DFT results

NiCa in Pnma; r²SCAN; formation energy relative to the convex hull 44 meV per atom; E_coh 3.44 eV per atom; DOS at the Fermi level 0.38 per eV per atom; γ_bare 1.78 mJ/(mol K²); ρ_calc 3.75 g/cm³
BaSr2In in P4mm; r²SCAN; formation energy relative to the convex hull 49 meV per atom; E_coh 2.30 eV per atom; DOS at the Fermi level 0.51 per eV per atom; γ_bare 4.80 mJ/(mol K²); ρ_calc 3.74 g/cm³
IrZrHf2 in Cmcm; r²SCAN; formation energy relative to the convex hull 80 meV per atom; E_coh 6.92 eV per atom; DOS at the Fermi level 1.23 per eV per atom; γ_bare 11.56 mJ/(mol K²); ρ_calc 12.8 g/cm³; SOC-corrected formation energy -0.543 eV per atom
La3Ag2 in I4/mmm; r²SCAN; formation energy relative to the convex hull 7 meV per atom; E_coh 3.72 eV per atom; DOS at the Fermi level 0.95 per eV per atom; γ_bare 11.15 mJ/(mol K²); ρ_calc 6.99 g/cm³
RbTl4F12 in Im-3m; r²SCAN; formation energy relative to the convex hull 67 meV per atom; E_coh 3.25 eV per atom; DOS at the Fermi level 0.07 per eV per atom; γ_bare 2.5 mJ/(mol K²); ρ_calc 5.51 g/cm³; SOC-corrected formation energy -2.061 eV per atom
Ni2Ag2AsO6 in C2/m; r2SCAN+U; formation energy relative to the convex hull 30 meV per atom; DOS at the Fermi level 0.29 per eV per atom; γ_bare 7.6 mJ/(mol K²); ρ_calc 6.30 g/cm³
Ba5CmO6 in C2/m; r²SCAN; formation energy relative to the convex hull 15 meV per atom; E_coh 5.38 eV per atom; DOS at the Fermi level 0.18 per eV per atom; γ_bare 0.51 ×10⁻⁴ k_B/K per atom; ρ_calc 7.14 g/cm³; total magnetization 0.00 μB per formula unit
Cu2Pt8Fe in C2/m; r²SCAN; formation energy relative to the convex hull 35 meV per atom; E_coh 5.43 eV per atom; DOS at the Fermi level 0.78 per eV per atom; γ_bare 20.1 mJ/(mol K²); ρ_calc 18.19 g/cm³; SOC-corrected formation energy -0.158 eV per atom
GaCu2NiSc4 in R-3m; r²SCAN; formation energy relative to the convex hull 5 meV per atom; E_coh 4.35 eV per atom; DOS at the Fermi level 0.71 per eV per atom; γ_bare 13.36 mJ/(mol K²); ρ_calc 5.30 g/cm³
Nb5MgO8 in P4/m; r²SCAN; formation energy relative to the convex hull 235 meV per atom; E_coh 6.42 eV per atom; DOS at the Fermi level 0.13 per eV per atom; γ_bare 4.3 mJ/(mol K²); ρ_calc 5.92 g/cm³
CdHgTi4N2 in P-6m2; r²SCAN; formation energy relative to the convex hull 0.0 meV per atom; E_coh 4.86 eV per atom; DOS at the Fermi level 0.47 per eV per atom; γ_bare 8.88 mJ/(mol K²); ρ_calc 7.77 g/cm³; SOC-corrected formation energy -1.140 eV per atom
BaNiAu11 in C2/m; r²SCAN; formation energy relative to the convex hull 34 meV per atom; E_coh 3.61 eV per atom; DOS at the Fermi level 0.32 per eV per atom; γ_bare 9.8 mJ/(mol K²); ρ_calc 15.77 g/cm³; SOC-corrected formation energy -0.195 eV per atom